Computed values

With LDA, we obtain for ZnCdV2O7 in C2 a cell volume (Z = 2) of 275.5 Å³.
With r²SCAN, we obtain for TiW3 in C2/m a unit cell volume of 126.8 Å³, a number of atoms in the cell of 8 and a volume per atom of 15.85 Å³.
With r²SCAN, we obtain for Mg6Sn5Bi in Immm a unit-cell volume of 576.9 Å³ and a number of atoms in the cell of 24.
Calculations on SnGe in Pmma with GFN1-xTB (tight binding) yield a volume of the unit cell of 113.2 Å³, a number of formula units Z of 2 and a volume per atom of 28.30 Å³.
Calculations on 2H-GaAs with GGA-PBEsol yield a cell volume V (Z = 2) of 92.05 Å³.
Calculations on GeSi7 in C2/m with GFN1-xTB (tight binding) (remark: doubtful) yield a cell volume (16 atoms) of 374.1 Å³ and a volume per atom of 23.38 Å³.
Calculations on Tm2Fe17C3 in R-3m with r²SCAN yield a unit cell volume (hexagonal axes, Z = 3) of 813.1 Å³.
Calculations on Gd4Cr4SiO20 in C2/m with r²SCAN yield a unit cell volume of 1601 Å³ and a number of atoms in the cell of 116.
With GGA-PBEsol, we obtain for Sr4P2ClBr in P2/m a cell volume V of 238.8 Å³ and a number of atoms in the cell of 8.
With HSE, we obtain for CsRbH2 in R3m a unit cell volume (hexagonal axes, 12 atoms) of 355.9 Å³ and a volume per atom of 29.66 Å³.
Calculations on La3Ir2O in C2/c with r²SCAN yield a unit cell volume of 571.0 Å³ and a number of formula units Z of 4.
Calculations on C6N6O3 in P21 with r²SCAN+D3(BJ) yield a conventional cell volume (Z = 2) of 386.5 Å³.
Calculations on Sr4Sn3 in I-43d with PET-OMat-S (machine-learned potential) yield a cell volume of 1034 Å³ and a number of formula units Z of 4.
Calculations on NiPd3Sb12 in R-3 with r²SCAN+rVV10 yield a unit cell volume (hexagonal axes, Z = 3) of 1239 Å³ and a volume per atom of 25.81 Å³.
With r²SCAN, we obtain for Pd2Te3 in R-3m a unit-cell volume (hexagonal axes) of 724.5 Å³ and a number of formula units Z of 6.
Calculations on Ni2AuCd in P4/mmm with GGA-PBEsol yield a cell volume V (4 atoms) of 55.81 Å³ and a volume per atom of 13.95 Å³.
Calculations on ICl in P21/c with rVV10 yield a unit cell volume (16 atoms) of 536.3 Å³.
Calculations on NbAu in Cmme with r²SCAN yield a unit cell volume of 141.2 Å³ and a number of formula units Z of 4.
Calculations on RuPt4NiSi4 in Amm2 with BEEF-vdW yield a unit cell volume of 292.8 Å³ and a number of atoms in the cell of 20.
Calculations on Al4P3N in Pm-3m with vdW-DF3-opt2 yield a conventional cell volume (8 atoms) of 116.0 Å³.
Calculations on Pb3HgSe2Te2 in R-3m with r²SCAN yield a unit-cell volume (hexagonal axes, Z = 3) of 729.5 Å³ and a volume per atom of 30.40 Å³.
Calculations on Dy2InTe in Cmcm with r²SCAN yield a unit cell volume (16 atoms) of 454.1 Å³.
With MACE-MPA-0 (machine-learned potential), we obtain for BaSrPt2As2 in P-3m1 a unit cell volume (6 atoms) of 150.8 Å³.
With PET-OMAD-S (machine-learned potential), we obtain for Nb2WAl in Fm-3m a unit cell volume of 264.2 Å³, a number of atoms in the cell of 16 and a volume per atom of 16.51 Å³.
With r²SCAN, we obtain for MoCr2 in Fd-3m a unit cell volume (24 atoms) of 310.1 Å³ and a volume per atom of 12.92 Å³.
With GGA-PBE, we obtain for TiNbGe2Si2 in C2 a conventional cell volume (12 atoms) of 184.4 Å³.
With OFR2, we obtain for FeSi-type CrSi a volume of the conventional unit cell of 94.14 Å³ and a number of formula units Z of 4.
Calculations on HfPtS2Se2 in P-3m1 with rev-vdW-DF2 yield a unit-cell volume of 130.6 Å³ and a number of formula units Z of 1.
With r²SCAN, we obtain for Ca2Hf3O8 in Pm a cell volume of 499.2 Å³ and a number of formula units Z of 3.
With r²SCAN+U, we obtain for Ba2SrCu3O6 in P4/mmm a unit cell volume of 185.0 Å³, a number of atoms in the cell of 12 and a volume per atom of 15.42 Å³.
With HSE, we obtain for famatinite (Cu3SbS4) a conventional cell volume (16 atoms) of 315.4 Å³.
Calculations on LaMgGeI in R-3m with rev-vdW-DF2 yield a cell volume (hexagonal axes, 24 atoms) of 751.8 Å³ and a volume per atom of 31.32 Å³.